ZnCdSeTe (No. 160) was studied in DFT (r2SCAN), where its volume of the conventional unit cell (hexagonal axes) equals 341.9 Å³, its number of atoms in the cell equals 12 and its volume per atom equals 28.49 Å³.
Within DFT (LDA), NaPbIrH6 (F-43m) is found to have a unit-cell volume of 387.5 Å³ and a number of atoms in the cell of 36.
Within GAM, GaAgGeSe4 (No. 82) is found to have a cell volume of 395.9 Å³ and a number of formula units Z of 2.
Nb2Se (No. 12) was studied in DFT (r2SCAN), where its conventional cell volume equals 738.4 Å³, its number of formula units Z equals 12 and its volume per atom equals 20.51 Å³.